Computed values

Compound; Space group; Theory; Remark; Result
BaTiOF4; Pbcm, No. 57; DFT-r2SCAN; -; "energy above hull 0.0 meV/atom; cohesive energy 5.78 eV/atom; density 4.70 g/cm³"
K2Y4Cu4Se9; C2/m, No. 12; DFT-r2SCAN; -; "energy above hull 6 meV/atom; cohesive energy 4.48 eV/atom; density 5.11 g/cm³"
Ca2VN3; Cmce, No. 64; DFT-r2SCAN; -; "energy above hull 9 meV/atom; cohesive energy 5.27 eV/atom; density 3.41 g/cm³"
NaLiCoO3; C2/c; r2SCAN+U; -; "energy above hull 68 meV/atom; density 3.66 g/cm³"
ZnP; Pbca, No. 61; DFT-r2SCAN; -; "energy above hull 43 meV/atom; cohesive energy 2.68 eV/atom; density 4.66 g/cm³"
NaTlCd2Cl6; C2/c, No. 15; r2SCAN+rVV10; -; "energy above hull 94 meV/atom; cohesive energy 2.86 eV/atom; density 3.87 g/cm³; formation energy with spin-orbit coupling -1.435 eV/atom"
Na2LiMn(CO3)(PO4); P21/m, No. 11; r2SCAN+U; -; "energy above hull 30 meV/atom; density 2.85 g/cm³"
MnC5O5I; Cmcm, No. 63; r2SCAN+U+rVV10; -; "energy above hull 478 meV/atom; density 2.61 g/cm³; formation energy with spin-orbit coupling -0.644 eV/atom"
BaBe(AsO4)F; Cc, No. 9; DFT-r2SCAN; -; "energy above hull 0.0 meV/atom; cohesive energy 5.28 eV/atom; density 4.74 g/cm³"
Mo3Te4Se2; P-6m2; r2SCAN+rVV10; -; "energy above hull 39 meV/atom; cohesive energy 4.13 eV/atom; density 7.15 g/cm³; formation energy with spin-orbit coupling -0.410 eV/atom"
MgNiF4; Cmmm, No. 65; r2SCAN+U; -; "energy above hull 2 meV/atom; density 4.00 g/cm³"
NaErO2; C2/c, No. 15; DFT-r2SCAN; 4f levels left out; "energy above hull 0.0 meV/atom; density 7.03 g/cm³"
Na10CaSn12; I-43m, No. 217; DFT-r2SCAN; -; "energy above hull 0.0 meV/atom; cohesive energy 2.59 eV/atom; density 3.99 g/cm³; formation energy with spin-orbit coupling -0.328 eV/atom"
Pb2(IO3)(PO4); P21/c, No. 14; DFT-r2SCAN; -; "energy above hull 0.0 meV/atom; cohesive energy 4.22 eV/atom; density 6.84 g/cm³; formation energy with spin-orbit coupling -1.402 eV/atom"
Cs6ZnCl8; R-3, No. 148; r2SCAN+rVV10; -; "energy above hull 86 meV/atom; cohesive energy 3.24 eV/atom; density 3.65 g/cm³"
Rb2ZnSnF6; Fm-3m, No. 225; DFT-r2SCAN; -; "energy above hull 76 meV/atom; cohesive energy 3.83 eV/atom; density 4.62 g/cm³; formation energy with spin-orbit coupling -2.680 eV/atom"